When rhombohedral perovskite AlBiO<sub>3</sub> (+1% biaxial strain in the (11-20) plane, other dimensions held) is calculated with r²SCAN, the energy relative to the unstrained cell is 1.846 meV/atom and the mean in-plane stress, positive in tension is 3.069 GPa.
We ran MACE-MPA-0 (machine-learned potential) on Zn<sub>2</sub>MgO<sub>3</sub> (P-3m1, #164) (+0.8% biaxial strain in the (0001) plane) and found that its energy relative to the unstrained cell is 1.330 meV/atom and its mean in-plane stress, positive in tension is 2.619 GPa.
When CaK<sub>2</sub>IBr<sub>3</sub> (Cm, #8) (+1% uniaxial strain along [010]) is calculated with GGA-PBEsol, the energy relative to the unstrained cell is 0.301 meV/atom and the uniaxial stress, positive in tension is 0.283 GPa.
When HfTiN2S (I4mm) (+1% biaxial strain in the (001) plane) is calculated with MS0, the energy relative to the unstrained cell is 2.271 meV/atom and the mean in-plane stress, positive in tension is 2.204 GPa.
We ran GGA-PBEsol on SiGe (R-3m, #166) (+1% biaxial strain in the (11-20) plane) and found that its energy relative to the unstrained cell is 2.407 meV/atom and its mean in-plane stress, positive in tension is 1.786 GPa.
When Ga<sub>2</sub>Ca<sub>2</sub>O<sub>5</sub> (Ima2, #46) (-1% biaxial strain in the (001) plane) is calculated with GGA-PBEsol, the energy relative to the unstrained cell is 2.356 meV/atom and the mean in-plane stress, positive in tension is -2.896 GPa.
When VNb<sub>2</sub>Ta<sub>3</sub>As<sub>3</sub>P<sub>3</sub> (C2, #5) (+3% uniaxial strain along [001]) is calculated with r²SCAN, the energy relative to the unstrained cell is 13.87 meV/atom and the uniaxial stress, positive in tension is 8.880 GPa.
When LaY3Ge2Mo2O16 (C2) (+1.5% biaxial strain in the (010) plane) is calculated with GGA-PBEsol, the energy relative to the unstrained cell is 4.845 meV/atom and the mean in-plane stress, positive in tension is 4.206 GPa.
When TiSi<sub>3</sub>O<sub>8</sub> (P2/m, #10) (+0.5% biaxial strain in the (001) plane) is calculated with SevenNet-0 (machine-learned potential), the energy relative to the unstrained cell is 0.640 meV/atom and the mean in-plane stress, positive in tension is 2.362 GPa.
When SnSi<sub>4</sub>Ge<sub>2</sub>C (Cm, #8) (-4.5% biaxial strain in the (001) plane, other dimensions held) is calculated with LDA, the energy relative to the unstrained cell is 55.61 meV/atom and the mean in-plane stress, positive in tension is -11.83 GPa.
We ran r²SCAN on Pb<sub>5</sub>MgSSe<sub>5</sub> (P2/m, #10) (+4.5% biaxial strain in the (001) plane) and found that its energy relative to the unstrained cell is 23.91 meV/atom and its mean in-plane stress, positive in tension is 2.934 GPa.
When NaBC (P63/mmc) (+1.5% biaxial strain in the (0001) plane) is calculated with LDA, the energy relative to the unstrained cell is 7.447 meV/atom and the mean in-plane stress, positive in tension is 8.453 GPa.
When Mo<sub>2</sub>HfO<sub>8</sub> (P-3m1, #164) (-2.4% biaxial strain in the (0001) plane) is calculated with rVV10, the energy relative to the unstrained cell is 6.355 meV/atom and the mean in-plane stress, positive in tension is -2.618 GPa.
When MnCuSrGe<sub>2</sub> (I-4m2, #119) (+3% uniaxial strain along [001]) is calculated with GGA-PBEsol, the energy relative to the unstrained cell is 3.857 meV/atom and the uniaxial stress, positive in tension is 2.306 GPa.
When Zn<sub>3</sub>Mg<sub>2</sub>Te<sub>5</sub> (I-4m2, #119) (-0.75% uniaxial strain along [110]) is calculated with MACE-MPA-0 (machine-learned potential), the energy relative to the unstrained cell is 0.148 meV/atom and the uniaxial stress, positive in tension is -0.197 GPa.
We ran LDA on PbSe2 (I4/mcm) (-0.75% biaxial strain in the (001) plane) and found that its energy relative to the unstrained cell is 0.896 meV/atom and its mean in-plane stress, positive in tension is -0.761 GPa.
When Ni<sub>4</sub>Pt<sub>3</sub>Co (Imm2, #44) (+2% biaxial strain in the (100) plane) is calculated with EAM (force field), the energy relative to the unstrained cell is 3.944 meV/atom and the mean in-plane stress, positive in tension is 2.479 GPa.
When fluorite-type Al<sub>2</sub>Pt (Fm-3m, #225) (+2% uniaxial strain along [111]) is calculated with MACE-MPA-0 (machine-learned potential), the energy relative to the unstrained cell is 2.489 meV/atom and the uniaxial stress, positive in tension is 2.240 GPa.
When NbLu<sub>2</sub>LiO<sub>6</sub> (P2<sub>1</sub>/c, #14) (-0.8% biaxial strain in the (010) plane) is calculated with GGA-PBEsol, the energy relative to the unstrained cell is 0.733 meV/atom and the mean in-plane stress, positive in tension is -1.308 GPa.
We ran LDA on SnGeSeTe (Pm, #6) (+3% biaxial strain in the (001) plane, other dimensions held) and found that its energy relative to the unstrained cell is 11.92 meV/atom and its mean in-plane stress, positive in tension is 2.269 GPa.
When Ga<sub>2</sub>In<sub>2</sub>S<sub>3</sub>Se (R3m, #160) (+1% biaxial strain in the (0001) plane) is calculated with optB88-vdW, the energy relative to the unstrained cell is 1.500 meV/atom and the mean in-plane stress, positive in tension is 0.890 GPa.
We ran r²SCAN on Pt<sub>4</sub>Sr<sub>3</sub>BaTe<sub>4</sub> (C2/m, #12) (-1% uniaxial strain along [010]) and found that its energy relative to the unstrained cell is 0.618 meV/atom and its uniaxial stress, positive in tension is -0.790 GPa.
When Al<sub>2</sub>GaCo (Cmcm, #63) (-1% biaxial strain in the (010) plane) is calculated with PET-OMat-S (machine-learned potential), the energy relative to the unstrained cell is 1.468 meV/atom and the mean in-plane stress, positive in tension is -1.689 GPa.
We ran GGA-PBEsol on orthorhombic ZrCaO<sub>3</sub> (Pnma, #62) (+2.4% biaxial strain in the (010) plane, other dimensions held) (remark: doubtful: two programs disagree under PBEsol) and found that its energy relative to the unstrained cell is 17.09 meV/atom.
We ran GGA-PBEsol on Bi<sub>2</sub>Ru<sub>6</sub>Ti<sub>4</sub>SbAs (Cm, #8) (-3% biaxial strain in the (001) plane, other dimensions held) and found that its energy relative to the unstrained cell is 44.84 meV/atom and its mean in-plane stress, positive in tension is -15.09 GPa.
When ZnCd<sub>5</sub>SSe<sub>5</sub> (R3, #146) (-0.5% biaxial strain in the (0001) plane) is calculated with r²SCAN+rVV10, the energy relative to the unstrained cell is 0.380 meV/atom and the mean in-plane stress, positive in tension is -0.459 GPa.
We ran MACE-MPA-0 (machine-learned potential) on FeLuSr<sub>2</sub>O<sub>6</sub> (Fm-3m, #225) (-1% biaxial strain in the (001) plane) (remark: not the ground state) and found that its energy relative to the unstrained cell is 2.030 meV/atom and its mean in-plane stress, positive in tension is -2.500 GPa.
When Cd2Hg4STe5 (P3m1) (+1.5% uniaxial strain along [1-100], other dimensions held) is calculated with r²SCAN+SOC, the energy relative to the unstrained cell is 1.476 meV/atom and the uniaxial stress, positive in tension is 0.928 GPa.
When Fe7Ni (Cmmm) (+2.4% biaxial strain in the (001) plane) is calculated with PET-OMat-S (machine-learned potential), the energy relative to the unstrained cell is 10.66 meV/atom and the mean in-plane stress, positive in tension is 5.963 GPa.
We ran HSEsol on GaAlZn<sub>2</sub>Au<sub>4</sub>La<sub>2</sub> (C222, #21) (+1.8% shear strain between [100] and [010]) and found that its energy relative to the unstrained cell is 0.697 meV/atom and its shear stress is 0.610 GPa.